Computed values

Zr8SiC3 (R-3m) was studied in PET-MAD-S 1.6 (machine-learned potential), where its unit cell volume (hexagonal axes, 36 atoms) equals 688.3 Å³.
Within PBEsol, GeC (R3m) is found to have a unit cell volume (hexagonal axes, 48 atoms) of 570.0 Å³.
rhombohedral elemental bismuth was studied in PET-MAD-S 1.6 (machine-learned potential), where its unit cell volume (hexagonal axes, 6 atoms) equals 220.7 Å³.
AuAgIn2 (P3m1) was studied in MACE-MPA-0 (machine-learned potential), where its unit cell volume (4 atoms) equals 89.35 Å³.
Al3BAs4 (Cm) was studied in r²SCAN (remark: doubtful: two programs disagree under PBEsol), where its unit cell volume equals 327.5 Å³ and its number of formula units Z equals 2.
Within bond-order (force field), orthorhombic ordered CdTe0.5Se0.5 (Pmc21) is found to have a unit cell volume of 245.1 Å³, a number of atoms in the cell of 8 and a volume per atom of 30.64 Å³.
Within r2SCAN+U+rVV10, monoclinic VCrTeBr3 (Pm) is found to have a unit cell volume (6 atoms) of 152.0 Å³ and a volume per atom of 25.34 Å³.
Within PBE, rhombohedral CaCN2 (calcium carbodiimide) (R-3m) is found to have a unit cell volume (hexagonal axes) of 177.7 Å³ and a number of formula units Z of 3.